Computed values

TiV5Ru6 in #71 by r²SCAN -> Curie point 350 K, mean-field ordering temperature 413 K, Curie–Weiss temperature 407 K, magnon bandwidth 535 meV
NiRh4Pd in #123 by r²SCAN -> Curie point 365 K, mean-field ordering temperature 609 K, Curie–Weiss temperature 504 K, magnon bandwidth 681 meV
V(SO4)2 in #1 by r2SCAN+U -> Curie point 18 K, mean-field ordering temperature 30 K, Curie–Weiss temperature 30 K, magnon bandwidth 30 meV, spin-wave stiffness 50 meV Å², exchange stiffness 0.14 pJ/m
Tl2NiFeF6 in #139 by r2SCAN+U -> Curie point 127 K, mean-field ordering temperature 178 K, Curie–Weiss temperature -154 K, magnon bandwidth 46 meV, spin-wave stiffness 251 meV Å², exchange stiffness 1.4 pJ/m
LaMnPdSi2 in #119 by r²SCAN -> Curie point 316 K, mean-field ordering temperature 415 K, Curie–Weiss temperature 415 K, magnon bandwidth 90 meV
NbFeP2 in Pnma by r²SCAN -> Curie point 497 K, mean-field ordering temperature 778 K, Curie–Weiss temperature 778 K, magnon bandwidth 358 meV
Bi2MnInO6 in #1 by r2SCAN+U -> Curie point 18 K, mean-field ordering temperature 23 K, Curie–Weiss temperature 23 K, magnon bandwidth 5.3 meV, spin-wave stiffness 15 meV Å², exchange stiffness 0.18 pJ/m
Sc12Co6Sb in #204 by r²SCAN -> Curie point 136 K, mean-field ordering temperature 203 K, Curie–Weiss temperature 203 K